AgAl2S4 (#111) | AM05 | volume of the conventional unit cell 151.3 Å³ | number of formula units Z 1